Simulation summary

Within LDA, a sheet of TaSe2H [R3m] (2 layers) is found to have a cleaving energy of 0.2 J m⁻².

CuCd2GaSe4 [I-42m] was studied in r2SCAN+rVV10, where its maximum phonon frequency equals 250 cm⁻¹, its maximum longitudinal phonon frequency at the Gamma point equals 250 cm⁻¹, its phonon band center equals 139 cm⁻¹, its Debye temperature θD from the average phonon frequency equals 267 K, its widest phononic band gap equals 12 cm⁻¹ and its vibrational zero-point energy equals 25.9 meV per atom.

Mo6IrRh [Pm-3] was studied in MGGAC, where its DOS near EF (about ±0.2 eV) equals 1.227 states/eV per atom.

rhombohedral MgAgF3 [R-3c, #167] was studied in r2SCAN, where its frequency of the most intense IR-active phonon equals 282 cm⁻¹, its intensity of the strongest infrared line equals 398 km/mol, its total intensity of the IR-active modes equals 1197 km/mol and its maximum polar-mode LO frequency ωLO equals 567 cm⁻¹.